DFT results

ScFe4P12 in Im-3 by DFT (r2SCAN) → average Bader volume of Sc 11.0 Å³, average Bader volume of Fe 10.0 Å³, average Bader volume of P 14.9 Å³